{"compound": "tetragonal Al3LaMg4", "space_group": "P4/mmm", "method": "DFT-LDA", "unit-cell volume (Z = 1) [Å³]": 183.9, "volume per atom [Å³]": 22.98}
{"compound": "tetragonal Fe2CuSr3O6", "space_group": "P4/mmm", "method": "DFT (PBEsol)", "unit-cell volume (12 atoms) [Å³]": 154.5, "volume per atom [Å³]": 12.88}
{"compound": "Ta2Be", "space_group": "I4/mcm", "method": "r2SCAN meta-GGA", "unit-cell volume [Å³]": 177.0, "number of formula units Z": 4}
{"compound": "triclinic Sn7GaZn8Cu15PbS32", "space_group": "P1", "method": "r²SCANh", "unit-cell volume (64 atoms) [Å³]": 1287}
{"compound": "tetragonal ScAgSiSe4", "space_group": "I-4", "method": "HSE06 hybrid DFT", "unit-cell volume (Z = 2) [Å³]": 369.1, "volume per atom [Å³]": 26.36}
{"compound": "ZrTa7", "space_group": "P4/mmm", "method": "EAM (force field)", "unit-cell volume [Å³]": 148.2, "number of formula units Z": 1}
{"compound": "Cs2PtF4BrCl", "space_group": "I4mm", "method": "N12", "unit-cell volume (Z = 2) [Å³]": 443.2}
{"compound": "monoclinic Ni2Ca3Si4O14", "space_group": "C2/c", "method": "r²SCAN+U", "unit-cell volume (Z = 4) [Å³]": 1050}
{"compound": "Cr2GaC", "space_group": "P63/mmc", "method": "revTPSS", "unit-cell volume (8 atoms) [Å³]": 87.28}
{"compound": "orthorhombic Al5PtNi2", "space_group": "Imm2", "method": "DFT (PBEsol)", "unit-cell volume [Å³]": 213.4, "number of atoms in the cell": 16}
{"compound": "In2GaSbAs2", "space_group": "Imm2", "method": "DFT (PBEsol)", "unit-cell volume [Å³]": 340.3, "number of atoms in the cell": 12, "volume per atom [Å³]": 28.36}
{"compound": "orthorhombic SnPtTe", "space_group": "Pca21", "method": "r2SCAN meta-GGA", "unit-cell volume (Z = 4) [Å³]": 280.3, "volume per atom [Å³]": 23.36}
{"compound": "tetragonal zirconium silicon telluride (ZrSiTe)", "space_group": "P4/nmm", "method": "DFT-LDA", "unit-cell volume [Å³]": 122.7, "number of atoms in the cell": 6}
{"compound": "tetragonal WZrN", "space_group": "P4/nmm", "method": "SevenNet-l3i5 (machine-learned potential)", "unit-cell volume (Z = 2) [Å³]": 86.84}
{"compound": "orthorhombic Ni5PtCoMn", "space_group": "Pmmm", "method": "PET-OMat-S (machine-learned potential)", "unit-cell volume (Z = 1) [Å³]": 93.84}
{"compound": "monoclinic In4Ag5Ni", "space_group": "C2/m", "method": "HSEsol", "unit-cell volume [Å³]": 398.7, "number of formula units Z": 2}
{"compound": "monoclinic Mg2CaK2Te4", "space_group": "C2/m", "method": "DFT (PBEsol)", "unit-cell volume (Z = 2) [Å³]": 604.8}
{"compound": "orthorhombic BiInO4", "space_group": "Cmmm", "method": "vdW-DF2", "unit-cell volume (12 atoms) [Å³]": 177.6}
{"compound": "tetragonal Sn4GaAg3Sr2", "space_group": "P-4m2", "method": "r2SCAN meta-GGA", "unit-cell volume [Å³]": 253.5, "number of atoms in the cell": 10}
{"compound": "cubic SnMnCo2", "space_group": "Fm-3m", "method": "r2SCAN meta-GGA", "unit-cell volume [Å³]": 210.9, "number of formula units Z": 4}
{"compound": "HfSnO4", "space_group": "Cmmm", "method": "DFT-LDA", "unit-cell volume [Å³]": 144.6, "number of atoms in the cell": 12}
{"compound": "GaAl2PAs2", "space_group": "P3m1", "method": "optB88-vdW", "unit-cell volume [Å³]": 135.4, "number of atoms in the cell": 6}
{"compound": "monoclinic InGeS3", "space_group": "C2/m", "method": "rev-vdW-DF2", "unit-cell volume [Å³]": 456.6, "number of atoms in the cell": 20}
{"compound": "tetragonal Pt2CoCr", "space_group": "P4/mmm", "method": "HISS", "remark": "doubtful", "unit-cell volume (4 atoms) [Å³]": 58.11, "volume per atom [Å³]": 14.53}
{"compound": "cubic Al2Ti6O", "space_group": "Fm-3m", "method": "DFT-LDA", "unit-cell volume [Å³]": 514.2, "number of atoms in the cell": 36}
{"compound": "trigonal Cd3S2Se", "space_group": "P-3m1", "method": "PBE+D3(BJ)", "unit-cell volume (Z = 1) [Å³]": 125.2}
{"compound": "Au4Ag", "space_group": "C2/m", "method": "DFT (PBEsol)", "unit-cell volume (10 atoms) [Å³]": 169.3}
{"compound": "Li2SnF6", "space_group": "P42/mnm", "method": "PET-OMat-S+D3(BJ) (machine-learned potential)", "unit-cell volume [Å³]": 206.7, "number of formula units Z": 2}
{"compound": "orthorhombic CdMg3H5F3", "space_group": "Amm2", "method": "DFT (PBEsol)", "unit-cell volume (Z = 2) [Å³]": 262.7}
{"compound": "NaTe", "space_group": "C2/m", "method": "vdW-DF-cx", "unit-cell volume [Å³]": 246.5, "number of atoms in the cell": 8, "volume per atom [Å³]": 30.81}
{"compound": "Ge3Si", "space_group": "P-6m2", "method": "DFT (PBEsol)", "unit-cell volume [Å³]": 177.2, "number of formula units Z": 2}
{"compound": "tetragonal silver aluminum telluride (AgAlTe2)", "space_group": "I-42d", "method": "DFT (PBE)", "unit-cell volume [Å³]": 503.2, "number of atoms in the cell": 16, "volume per atom [Å³]": 31.45}